Simulation summary

Crystal & Space group & Theory & Result \\
\hline
tetragonal TaVO$_{4}$ & I4$_{1}$md, No. 109 & PET-OMat-S (machine-learned potential) & cell volume V (Z = 4) 276.9 Å³ \\
monoclinic Al$_{3}$GaN$_{2}$PAs & Cm, No. 8 & SevenNet-l3i5 (machine-learned potential) & cell volume V (16 atoms) 249.2 Å³; volume per atom 15.58 Å³ \\
orthorhombic MoPt$_{2}$ & Immm, No. 71 & PET-OMAD-S (machine-learned potential) & cell volume V (6 atoms) 89.17 Å³; volume per atom 14.86 Å³ \\
chromite (FeCr$_{2}$O$_{4}$) & - & vdW-DF2 & cell volume V 624.4 Å³; number of atoms in the cell 56 \\
tetragonal Ga$_{2}$VO$_{4}$ & P4$_{1}$22, No. 91 & hybrid DFT (HSE06) & cell volume V 290.6 Å³; number of formula units Z 4 \\
Ca5Pt2Bi & I4/mcm & DFT (r2SCAN) & cell volume V (Z = 4) 901.1 Å³ \\
monoclinic AuAgSn$_{3}$ & C2, No. 5 & WC & cell volume V (Z = 4) 479.6 Å³ \\
413 MAX phase AlTi$_{4}$N$_{3}$ & - & DFT-PBEsol & cell volume V (Z = 2) 176.8 Å³ \\
orthorhombic BaCa$_{3}$SbTe$_{2}$Cl & Immm, No. 71 & mBEEF & cell volume V (16 atoms) 565.8 Å³ \\
monoclinic Ti$_{4}$RuIrSi$_{4}$ & C2/m, No. 12 & HISS & cell volume V (20 atoms) 286.9 Å³ \\
orthorhombic In$_{3}$PAs$_{2}$ & Imm2, No. 44 & DFT (r2SCAN) & cell volume V (Z = 2) 330.5 Å³ \\
orthorhombic Ge$_{2}$ZrHfO$_{6}$ & Pmm2, No. 25 & SevenNet-0 (machine-learned potential) & cell volume V 142.0 Å³; number of formula units Z 1 \\
CsLiF2 & C2/c & DFT (r2SCAN) & cell volume V 566.4 Å³; number of formula units Z 8 \\
tetragonal TiCu$_{2}$Ge & P4/mmm, No. 123 & hybrid DFT (HSE06) & cell volume V 55.68 Å³; number of atoms in the cell 4; volume per atom 13.92 Å³ \\
monoclinic W$_{5}$Nb$_{4}$ & C2/m, No. 12 & DFT-PBEsol & cell volume V (18 atoms) 294.8 Å³; volume per atom 16.38 Å³ \\
trigonal ZnPdTeO$_{6}$ & P$\bar{3}$1c, No. 163 & r²SCAN+rVV10 & cell volume V 198.4 Å³; number of atoms in the cell 18 \\
tetragonal MgLi$_{2}$SiTe$_{4}$ & I$\bar{4}$2m, No. 121 & DFT-PBEsol & cell volume V 473.1 Å³; number of atoms in the cell 16 \\
tetragonal Sc$_{4}$HfAg & P4/mmm, No. 123 & PET-OMat-S (machine-learned potential) & cell volume V 137.2 Å³; number of formula units Z 1 \\
tetragonal TaAs$_{2}$ & I4/mmm, No. 139 & DFT-PBE & cell volume V (Z = 2) 101.7 Å³ \\
tetragonal CaCuTeF & P4/nmm, No. 129 & DFT-PBEsol & cell volume V 145.9 Å³; number of atoms in the cell 8; volume per atom 18.24 Å³ \\
rhombohedral GaGeSb$_{2}$ & R$\bar{3}$m, No. 166 & LAK & cell volume V (hexagonal axes, Z = 3) 306.8 Å³ \\
Tl2CaGeS4 & I-42m & DFT (r2SCAN) & cell volume V (16 atoms) 412.8 Å³ \\
BAs & Fm-3m & DFT-PBEsol & cell volume V (Z = 4) 95.99 Å³ \\
MgTiRhTl & F-43m & MS1 & cell volume V 270.5 Å³; number of formula units Z 4; volume per atom 16.91 Å³ \\